Calculated properties

| crystal | space group | method | remark | result |
|---|---|---|---|---|
| GeLa<sub>4</sub>O<sub>18</sub>SiTi<sub>4</sub> | Cm, No. 8 | GGA-PBEsol | - | unit cell volume 696.3 Å³; number of formula units Z 2 |
| ordered In<sub>0.5</sub>Al<sub>0.5</sub>N | R-3m, No. 166 | PET-MAD-S 1.6+D3(BJ) (machine-learned potential) | - | unit cell volume (hexagonal axes, 12 atoms) 123.1 Å³ |
| NiAs-type IrSn | - | r2SCAN+rVV10 | - | unit cell volume (Z = 2) 77.08 Å³ |
| S<sub>2</sub>SnSr | Pmn2<sub>1</sub>, No. 31 | r2SCAN+rVV10 | - | unit cell volume (8 atoms) 209.6 Å³ |
| AuHgNi<sub>10</sub> | C2/m, No. 12 | r²SCAN | doubtful | unit cell volume (Z = 2) 286.1 Å³ |
| weberite-type La<sub>3</sub>O<sub>7</sub>Ta | Cmcm, No. 63 | r2SCAN+SOC | - | unit cell volume (Z = 4) 659.9 Å³ |
| NiAs-type scandium monotelluride | - | GGA-PBE | - | unit cell volume 102.9 Å³; number of formula units Z 2; volume per atom 25.72 Å³ |
| PtTe | R-3m, No. 166 | SevenNet-l3i5 (machine-learned potential) | - | unit cell volume (hexagonal axes) 283.8 Å³; number of atoms in the cell 12 |
| Al<sub>7</sub>GaN<sub>8</sub> | Cm, No. 8 | HSE | - | unit cell volume 336.0 Å³; number of formula units Z 2; volume per atom 10.50 Å³ |
| H<sub>3</sub>LiZn | R-3c, No. 167 | r2SCAN+D3(BJ) | - | unit cell volume (hexagonal axes) 276.5 Å³; number of atoms in the cell 30 |
| GaN<sub>10</sub>Sc<sub>8</sub>Y | P2/m, No. 10 | PET-MAD-S 1.6 (machine-learned potential) | - | unit cell volume (20 atoms) 229.1 Å³ |
| FeCN2 | P-6m2 | SevenNet-l3i5 (machine-learned potential) | - | unit cell volume 83.94 Å³; number of atoms in the cell 8 |
| monoclinic chromium(II) sulfide | - | PBE0 | - | unit cell volume (Z = 4) 139.7 Å³ |
| GaSiO2 | R-3m | r²SCAN | - | unit cell volume (hexagonal axes, Z = 6) 312.5 Å³ |
| CuInLa<sub>4</sub> | P4/mmm, No. 123 | HSE03 | doubtful: it relaxed to a cell whose proportions differ from the given one's by over 8% | unit cell volume (Z = 1) 194.3 Å³ |
| AsCoMg | Pnma, No. 62 | r²SCAN | - | unit cell volume 175.9 Å³; number of atoms in the cell 12 |
| Ga<sub>4</sub>O<sub>3</sub> | P2<sub>1</sub>/c, No. 14 | r2SCAN+rVV10 | - | unit cell volume 845.6 Å³; number of atoms in the cell 56 |
| AsLi<sub>2</sub>Ni<sub>3</sub> | R-3m, No. 166 | vdW-DF2 | - | unit cell volume (hexagonal axes) 252.4 Å³; number of atoms in the cell 18 |
| Y6Sn2SbSe3 | C2/m | r2SCAN+rVV10 | - | unit cell volume 645.8 Å³; number of formula units Z 2; volume per atom 26.91 Å³ |
| BiGaTe<sub>2</sub> | R-3m, No. 166 | WC | - | unit cell volume (hexagonal axes, 12 atoms) 363.5 Å³ |
| Zn4B6O13 | I-43m | GGA-PBEsol | - | unit cell volume (Z = 2) 415.8 Å³ |
| LuBiTeS2 | R3m | r2SCAN+rVV10 | - | unit cell volume (hexagonal axes, 15 atoms) 406.5 Å³; volume per atom 27.10 Å³ |
| Ca<sub>3</sub>Ge<sub>2</sub>Hg<sub>2</sub>Sr | P-4m2, No. 115 | r²SCAN | - | unit cell volume 210.9 Å³; number of formula units Z 1 |
| Cs<sub>3</sub>NiO<sub>6</sub> | P-1, No. 2 | r2SCAN+U | - | unit cell volume (Z = 2) 451.8 Å³; volume per atom 22.59 Å³ |
| Se<sub>3</sub>Sn<sub>4</sub>Te<sub>5</sub>Zn<sub>4</sub> | Cmm2, No. 35 | rev-vdW-DF2 | - | unit cell volume 948.1 Å³; number of formula units Z 2 |
| ordered Zn<sub>0.2</sub>Hg<sub>0.8</sub>S | P3m1, No. 156 | r²SCAN | - | unit cell volume 496.1 Å³; number of atoms in the cell 20; volume per atom 24.80 Å³ |
| F<sub>6</sub>MoSb | R-3, No. 148 | r²SCAN | doubtful: two programs disagree under PBEsol | unit cell volume (hexagonal axes, Z = 3) 378.8 Å³ |
| Mg2Sc6O | Fm-3m | SCAN+rVV10 | - | unit cell volume 747.5 Å³; number of atoms in the cell 36 |
| GeN<sub>4</sub>Si<sub>2</sub> | Pm, No. 6 | PET-MAD-S 1.6 (machine-learned potential) | - | unit cell volume 154.2 Å³; number of atoms in the cell 14; volume per atom 11.01 Å³ |
| silver gallium telluride | I4/mcm, No. 140 | PET-MAD-S 1.6 (machine-learned potential) | - | unit cell volume (16 atoms) 424.2 Å³ |
| Ge<sub>2</sub>PdRu | P4/mmm, No. 123 | r2SCAN-L | - | unit cell volume 59.72 Å³; number of formula units Z 1 |
| HgK<sub>4</sub>NiO<sub>4</sub> | I4<sub>1</sub>/amd, No. 141 | r2SCAN+U | - | unit cell volume 815.2 Å³; number of atoms in the cell 40; volume per atom 20.38 Å³ |